Simulation summary

B3Sb2As (Imm2) was studied in PBEsol, where its hole conductivity effective mass (directional harmonic mean) equals 0.214 mₑ, its Hill-averaged shear modulus G_H equals 96.41 GPa, its Hill-averaged Young's modulus equals 226.3 GPa, its Γ-point frequency of the computational cell's topmost phonon branch equals 670.7 cm-1, its energy of mixing ΔE_mix (reference states: BAs and BSb, both in space group F-43m) equals 34.59 meV/atom and its VRH Poisson's ratio equals 0.173.
CoNi3B2 (Fmm2) was studied in r²SCAN, where its elastic shear modulus equals 114.7 GPa and its Young's modulus equals 302 GPa.
Within r²SCAN, samarium oxysulfide (P-3m1) is found to have a mass per unit volume of 6.80 g cm⁻³ and a formation energy ΔE_cp relative to the most competing phases of -124 meV/atom. Experiment gives Sm2O2S (P-3m1) a density of 6.9 g/cm³ (hexagonal).
ScCuGe (R3m) (no spin) was studied in r²SCAN, where its mass per unit volume equals 5.99 g cm⁻³, its cohesive energy equals 4.54 eV atom⁻¹ and its DOS at E_F equals 0.22 per eV per atom.
Al(OH)F2 (I4122) was studied in PBE, where its V/N equals 12 Å³ per atom.
Within r²SCAN, a neutral Hf vacancy in HfMo2 (Fd-3m) (24-atom cell) is found to have a mean outward NN displacement Δr around the defect of -0.005 Å and a maximum change in position of a host atom of 0.007 Å.
Within r2SCAN+rVV10, Nb3Te2 (I4/mmm) is found to have a formation energy of -0.4 eV atom⁻¹.
Within r²SCAN, Ca5AsCl7 (R-3m) is found to have a V/N of 29 Å³ per atom.
Ta4C2N (P6_3/mmc) was studied in r²SCAN, where its formation energy equals -0.8 eV atom⁻¹.
bismuth oxyselenide (I4/mmm) (+3% uniaxial strain along [001]) was studied in MACE-MPA-0+D3(BJ) (machine-learned potential), where its lowest ω_opt(Γ) (< 0 if imaginary) equals 52.74 cm-1.
Within r2SCANh, Pb2YF7 (I4) is found to have a computed E_g of 5.6 eV.
CaMg4ZnP4 (Pm) was studied in HSE06, where its computed min. direct gap equals 1.99 eV.
Within EAM (force field), Ti2WAl5 (P4/mmm) is found to have a Hill-averaged shear modulus G_H of 25.92 GPa, a Hill-averaged Young's modulus of 71.02 GPa, an elastic constant C11 of 123.8 GPa, an elastic constant C12 of 92.53 GPa, an elastic constant C13 of 77.42 GPa and an elastic constant C33 of 96.84 GPa.
MgVGa2 (P-43m) was studied in PBE, where its largest local magnetic moment (spin contribution) equals 2.480 μ_B.
Within LDA, a free-standing 2D crystal of PbSn3O4 (Amm2) (1 layer) is found to have a cleavage energy E_cl of 0.5 J/m^2.
Within r2SCAN+rVV10, Fr2MgSnTe4 (C2/c) is found to have a total magnetic moment per atom of 0.0 μ_B/atom.
vysotskite (PdS) (P42/m) was studied in derived from perturbation theory for the dielectric response (r2SCAN), where its highest principal index of refraction equals 4.68 and its ⟨Z*⟩(Pd) equals -0.43 e.
Within r2SCAN+D3(BJ)-ATM, Bi3Te2O (P-3m1) is found to have a computed E_g of 0.0 eV.
Within PBEsol, K2MgCl4 (I4/mmm) (remark: without LO-TO splitting) is found to have a highest phonon wavenumber at q = 0 (without LO–TO splitting) of 311 cm-1.
Within r²SCAN, CrVO(PO4) (C2/c) is found to have a total magnetic moment per atom of 0.0 μ_B/atom.
Within r²SCAN, MgMn2Ti3O8 (R-3m) is found to have a total magnetic moment per atom of 0.0 μ_B/atom.
A free-standing 2D crystal of Bi2InSbTe6 (Cm) (2 layers) was studied in PET-OMat-S+D3(BJ) (machine-learned potential), where its cleavage energy E_cl equals 0.4 J/m^2.
Within r²SCAN, LaEu2UN4 (Fmm2) is found to have a mass per unit volume of 9.22 g cm⁻³, a cohesive energy of 5.60 eV atom⁻¹ and a DOS at E_F of 0.57 per eV per atom.
La3HgN (Imma) was studied in r²SCAN, where its mass per unit volume equals 7.87 g cm⁻³, its cohesive energy equals 4.35 eV atom⁻¹ and its DOS at E_F equals 0.47 per eV per atom.
Within r²SCAN, Zr3Co4Sn (Im-3m) is found to have a mass per unit volume of 8.11 g cm⁻³, a formation energy ΔE_cp relative to the most competing phases of 95 meV/atom, a cohesive energy of 5.17 eV atom⁻¹ and a DOS at E_F of 0.46 per eV per atom.
Within r²SCAN, Nb3Ru5B2 (P4/mbm) is found to have a total magnetic moment per atom of 0.0 μ_B/atom.
Within r2SCAN+D4, B2NP (P-6m2) is found to have a lowest ω_opt(Γ) (< 0 if imaginary) of -202.8 cm-1.
LuPt (Fm-3m) was studied in r²SCAN, where its V/N equals 22 Å³ per atom.
Hg2GeSe4 (I-4) was studied in r2SCAN+rVV10, where its formation energy equals -0.3 eV atom⁻¹.
The hydrogen interstitial (H_i) in Y2Pt (Pnma) was studied in r²SCAN, where its E_bind (single H interstitial) equals 0.62 eV, its relaxation volume of one H interstitial equals 0.5 Å^3 and its M_tot(host cell + one H atom) − M_tot(host cell) equals 0.00 μ_B.
ReAlSi (C2/m) was studied in HSE06, where its computed min. direct gap equals 1.07 eV.
InSe with 10^17.95 cadmium dopant atoms per cubic centimetre, synthesized at 650 °C with the anion share set to 1 was studied in HSE06 defect energies in mass action, where its log10 of the free hole concentration p in cm⁻³ equals 17.14, its log10 dopant solubility [cm^-3] equals 16.90 and its supersaturation (μ − μ_sat) equals 0.297 eV.